Calculated properties

ErNi4Au in F-43m / DFT (r2SCAN) / erbium electric field gradient (V$_{zz}$): 0.00 ×10²¹ V/m² / nickel electric field gradient (V$_{zz}$): 0.26 ×10²¹ V/m² / (V$_{xx}$ − V$_{yy}$)/V$_{zz}$ at the Ni site: 0.00 / magnitude of the Ni quadrupole coupling constant: 1.04 MHz / highest nuclear quadrupole resonance frequency of nickel: 0.518 MHz / gold electric field gradient (V$_{zz}$): 0.00 ×10²¹ V/m²
1L-GeI$_{2}$/1L-phosphorene / r2SCAN+rVV10 with HSE06 band edges / conduction band offset ΔE$_{c}$ (positive if lower in phosphorene): 0.228 eV
HfNiZn5 in P4/mmm / DFT (r2SCAN) / ΔH$_{f}$: -0.21 eV/atom
orthorhombic VScO$_{4}$ in #63 / DFT (LDA) (remark: doubtful) / directionally averaged hole effective mass (harmonic mean): 2.161 m_e
triclinic Zr$_{2}$PbCaO$_{6}$ in #1 / DFT (r2SCAN) / incompressibility: 144 GPa
AgAlS$_{2}$(110) [I$\bar{4}$2d]/ZnGeP$_{2}$(110) [I$\bar{4}$2d] interface, fit 2 / r2SCAN+rVV10 / interfacial separation energy per unit area: 0.90 J/m2 / d$_{min}$ across the interface: 2.11 Å / interfacial dipole: 0.05 eV
monoclinic ZnMg$_{2}$Ca$_{8}$ in #12 / DFT (r2SCAN) / CIE 1976 lightness: 84 / CIE 1976 a* coordinate: 3 / CIELAB b*: 9 / colour coordinate C* (CIELAB): 9
cubic TaGaO$_{4}$ in #216, on the lattice of GaVO4 / r2SCAN+D3(BJ) / static ε$_{r}$: 4.1
La3Ag2NiGa2Sn in Imm2 / hybrid DFT (HSE06) / near-Fermi-level density of states (DOS, window half-width ≈ 0.4 eV): 0.516 states/eV per atom
RbBF4 in Pnma, (001) surface, ending in F over F and Rb, from the bulk band edges / DFT (r2SCAN) / surface ionization energy: 9.31 eV
tetragonal BeCd$_{4}$S$_{5}$ in #82, substitutional In impurity at the Cd site (InCd), in the growth that favours it most / r2SCAN with HSE06 band edges (remark: further charges may be stable) / defect formation energy ΔH$_{D}$,q (q = +1, E$_{F}$ = E$_{V}$): -1.74 eV / defect formation energy ΔH$_{D}$,q (q = -1, E$_{F}$ = E$_{V}$): 3.78 eV
CoNi2Ga in P4/mmm / HSEsol (remark: without LO-TO splitting) / highest Γ-point phonon frequency: 287 cm⁻¹